First-principles data

| compound | space group | functional | result |
|---|---|---|---|
| Mg5Pt4In | P4/mmm | r²SCAN | interband contribution to ε_2 at 0.5 eV 84; interband contribution to ε_2 at 0.75 eV 62; interband contribution to ε_2 at 1 eV 41; interband contribution to ε_2 at 1.25 eV 31; interband contribution to ε_2 at 1.5 eV 25; interband contribution to ε_2 at 2 eV 17 |
| BaCuMgTe3 | Cmcm | r2SCAN+rVV10 | interband contribution to ε_2 at 0.5 eV 24; interband contribution to ε_2 at 0.75 eV 13; interband contribution to ε_2 at 1 eV 6.9; interband contribution to ε_2 at 1.25 eV 5.3; interband contribution to ε_2 at 1.5 eV 2.5; interband contribution to ε_2 at 2 eV 0.64 |
| NiCuAuZn | F-43m | r²SCAN | interband contribution to ε_2 at 3 eV 8.2; interband contribution to ε_2 at 5 eV 5.5 |
| RaTl3 | P6_3/mmc | r²SCAN | interband contribution to ε_2 at 0.5 eV 33; interband contribution to ε_2 at 0.75 eV 45; interband contribution to ε_2 at 1 eV 34; interband contribution to ε_2 at 1.25 eV 25; interband contribution to ε_2 at 1.5 eV 32; interband contribution to ε_2 at 2 eV 20 |
| Hf4InC2S | P-6m2 | r²SCAN | interband contribution to ε_2 at 3 eV 11; interband contribution to ε_2 at 5 eV 8.8 |
| HfTaMo14 | Cmmm | r²SCAN | interband contribution to ε_2 at 3 eV 23; interband contribution to ε_2 at 5 eV 17 |
| Ca4AuBiO | I4mm | r2SCAN+rVV10 | interband contribution to ε_2 at 0.5 eV 18; interband contribution to ε_2 at 0.75 eV 21; interband contribution to ε_2 at 1 eV 18; interband contribution to ε_2 at 1.25 eV 8.1; interband contribution to ε_2 at 1.5 eV 2.7; interband contribution to ε_2 at 2 eV 3.3 |
| Fe4Zn5 | I4/mmm | r²SCAN | interband contribution to ε_2 at 0.5 eV 51; interband contribution to ε_2 at 0.75 eV 35; interband contribution to ε_2 at 1 eV 24; interband contribution to ε_2 at 1.25 eV 19; interband contribution to ε_2 at 1.5 eV 17; interband contribution to ε_2 at 2 eV 15 |
| YMgGa | P63/mmc | r²SCAN | interband contribution to ε_2 at 0.5 eV 26; interband contribution to ε_2 at 0.75 eV 19; interband contribution to ε_2 at 1 eV 15; interband contribution to ε_2 at 1.25 eV 21; interband contribution to ε_2 at 1.5 eV 28; interband contribution to ε_2 at 2 eV 27 |
| Heusler LuPd2In | Fm-3m | r²SCAN | interband contribution to ε_2 at 3 eV 4.8; interband contribution to ε_2 at 5 eV 7.9 |
| LuNiAl4 | Cmcm | r²SCAN | interband contribution to ε_2 at 0.5 eV 58; interband contribution to ε_2 at 0.75 eV 39; interband contribution to ε_2 at 1 eV 34; interband contribution to ε_2 at 1.25 eV 33; interband contribution to ε_2 at 1.5 eV 35; interband contribution to ε_2 at 2 eV 26 |
| ZrNiH | Cmcm | r²SCAN | interband contribution to ε_2 at 3 eV 12; interband contribution to ε_2 at 5 eV 8.6 |
| Mg3Ag4Sn2 | C2/m | r²SCAN | interband contribution to ε_2 at 0.5 eV 30; interband contribution to ε_2 at 0.75 eV 31; interband contribution to ε_2 at 1 eV 36; interband contribution to ε_2 at 1.25 eV 36; interband contribution to ε_2 at 1.5 eV 31; interband contribution to ε_2 at 2 eV 25 |
| ScCu5Au6 | Cmmm | r²SCAN | interband contribution to ε_2 at 0.5 eV 97; interband contribution to ε_2 at 0.75 eV 54; interband contribution to ε_2 at 1 eV 28; interband contribution to ε_2 at 1.25 eV 22; interband contribution to ε_2 at 1.5 eV 16; interband contribution to ε_2 at 2 eV 14 |
| BaCa5Zn6 | Cmmm | r²SCAN | interband contribution to ε_2 at 3 eV 5.1; interband contribution to ε_2 at 5 eV 3.3 |
| CaCu2Ga | P6_3/mmc | r²SCAN | interband contribution to ε_2 at 0.5 eV 13; interband contribution to ε_2 at 0.75 eV 7.8; interband contribution to ε_2 at 1 eV 8.2; interband contribution to ε_2 at 1.25 eV 13; interband contribution to ε_2 at 1.5 eV 11; interband contribution to ε_2 at 2 eV 4.4 |